DFT results

Q: What does r2SCAN+rVV10 give for Ba6IrP2Br3 in #12?
A: The vibrational free energy (50 K) is 17 meV/atom, the vibrational free energy (100 K) is 9 meV/atom, the vibrational free energy (200 K) is -22 meV/atom, the vibrational free energy (298 K) is -65 meV/atom, the vibrational free energy (600 K) is -242 meV/atom and the vibrational free energy (1000 K) is -535 meV/atom.

Task: estimate the r2SCAN+U result for NiIn2GeO6 in #146.
Answer: vibrational free energy (50 K) 67 meV/atom, vibrational free energy (100 K) 66 meV/atom, vibrational free energy (200 K) 58 meV/atom, vibrational free energy (298 K) 43 meV/atom, vibrational free energy (600 K) -40 meV/atom and vibrational free energy (1000 K) -205 meV/atom

Q: What does DFT (r2SCAN) give for Ca3RuO6 in #14?
A: The vibrational free energy (50 K) is 60 meV/atom, the vibrational free energy (100 K) is 58 meV/atom, the vibrational free energy (200 K) is 49 meV/atom, the vibrational free energy (298 K) is 32 meV/atom, the vibrational free energy (600 K) is -59 meV/atom and the vibrational free energy (1000 K) is -235 meV/atom.

Task: estimate the r2SCAN+U result for BiCoRuO6 in #149.
Answer: vibrational free energy (50 K) 67 meV/atom, vibrational free energy (100 K) 65 meV/atom, vibrational free energy (200 K) 56 meV/atom, vibrational free energy (298 K) 40 meV/atom, vibrational free energy (600 K) -45 meV/atom and vibrational free energy (1000 K) -214 meV/atom